First-principles data

TiCo3 in R-3m, rhombohedral; PBEsol; cell volume V (hexagonal axes, 36 atoms) 402.6 Å³
Fr2BiCu3F11 in Pm, monoclinic; r²SCAN+U; conventional cell volume 581.7 Å³; number of formula units Z 2
NiPd in Pm-3m, cubic; PBEsol; cell volume 25.33 Å³; number of formula units Z 1; volume per atom 12.66 Å³
TiV5C6 in C2/m, monoclinic; r²SCAN; unit cell volume (24 atoms) 217.9 Å³
Bi2CmO4Cl in P4/mmm; r²SCAN; unit cell volume (8 atoms) 139.0 Å³
LiSr2Cu3Se4 in Pmn21, orthorhombic; r²SCAN+rVV10; cell volume V 406.8 Å³; number of formula units Z 2
Hf3P in Cmcm; r²SCAN; conventional cell volume 305.9 Å³; number of atoms in the cell 16
PdGa in Pm-3m, cubic; PET-MAD-S 1.6 (machine-learned potential); cell volume (Z = 1) 28.93 Å³; volume per atom 14.47 Å³